First-principles data

Compound, Space group, Theory, Remark, Result
Sc4La3GaO12, P-1, r2SCAN, -, volume of the conventional unit cell (Z = 1) 274.8 Å³
Rh1 Ti2, "Fd-3m, no. 227", LDA, -, volume of the conventional unit cell (Z = 8) 342.7 Å³; volume per atom 14.28 Å³
A15 Ta3Sn, -, PET-OMAD-S (machine-learned potential), -, volume of the conventional unit cell 145.0 Å³; number of formula units Z 2; volume per atom 18.12 Å³
La1 Rh1 Si2, "Cmcm, no. 63", r2SCAN, -, volume of the conventional unit cell (16 atoms) 309.3 Å³
Ga1 I4 V1, "P2/m, no. 10", r²SCAN+U+rVV10, -, volume of the conventional unit cell (6 atoms) 200.2 Å³
LiSrInAs2, I-4m2, r2SCAN, -, volume of the conventional unit cell 237.8 Å³; number of formula units Z 2
BaAg2SnS3Se, P1, PET-MAD-S 1.6 (machine-learned potential), -, volume of the conventional unit cell (Z = 1) 209.2 Å³; volume per atom 26.15 Å³
B1 Ga2 N3, "R3, no. 146", AM05, -, volume of the conventional unit cell (hexagonal axes) 339.6 Å³; number of formula units Z 6
C1 Cd1 N2, "R-3m, no. 166", HSE06, -, volume of the conventional unit cell (hexagonal axes) 160.0 Å³; number of formula units Z 3
Bi1 Cl3, "Cmc21, no. 36", HSE06+D3, -, volume of the conventional unit cell 404.2 Å³; number of formula units Z 4; volume per atom 25.26 Å³
Ag4 Al5, "P-1, no. 2", MACE-MPA-0 (machine-learned potential), -, volume of the conventional unit cell 149.8 Å³; number of atoms in the cell 9
F6 H6 O2 Ti1, "P321, no. 150", r²SCAN+rVV10, -, volume of the conventional unit cell 136.3 Å³; number of atoms in the cell 15
CdAg, Pm-3m, PBEsol, doubtful, volume of the conventional unit cell 36.31 Å³; number of atoms in the cell 2
O6 Sr2 Ti1 Zr1, "P4/mmm, no. 123", PET-MAD-S 1.6 (machine-learned potential), -, volume of the conventional unit cell (10 atoms) 130.6 Å³
Co3 Cr1, "Pm-3m, no. 221", PBEsol, doubtful, volume of the conventional unit cell 41.01 Å³; number of formula units Z 1
Co3 Cu3 Pt2, "C222, no. 21", MACE-MPA-0 (machine-learned potential), -, volume of the conventional unit cell (Z = 2) 201.2 Å³
W3TaSi2C6, P3m1, HSE06, -, volume of the conventional unit cell 144.8 Å³; number of atoms in the cell 12; volume per atom 12.07 Å³
Mn6O, P-31m, MACE-MPA-0 (machine-learned potential), -, volume of the conventional unit cell (7 atoms) 121.1 Å³; volume per atom 17.29 Å³
Ga1 La1 O6 Sc2, "R3, no. 146", r²SCAN+rVV10, -, volume of the conventional unit cell (hexagonal axes) 357.2 Å³; number of atoms in the cell 30
Ag2 Pd3 Pt1 S6, "P-3m1, no. 164", r2SCAN, -, volume of the conventional unit cell 222.9 Å³; number of atoms in the cell 12
Pd7Li, Fm-3m, PBEsol, -, volume of the conventional unit cell (Z = 4) 455.3 Å³
Ba2 H3 N1 O6, "P-62m, no. 189", PBEsol, -, volume of the conventional unit cell (Z = 1) 154.5 Å³
wurtz-kesterite Cu2ZnSiS4, -, HSE06, -, volume of the conventional unit cell 293.8 Å³; number of atoms in the cell 16
Cr1 Mn1 O7 Y2, "Imma, no. 74", HSE06, -, volume of the conventional unit cell (44 atoms) 483.1 Å³